r²SCAN+rVV10 predicts that CdSrFr2At6(100) surface (P21/c, no. 14) has a surface energy γ of 0.2 J m⁻². a dielectric-dependent hybrid + spin-orbit coupling predicts that the Ba0.5Pb0.5HfO3/BaZrO3 heterojunction, coherently strained to (001)-oriented BaZrO3 has a valence-band edge of the first layer above that of the second layer of 0.460 eV, a calculated E_g(first layer) of 4.457 eV and a calculated E_g(second layer) of 5.163 eV.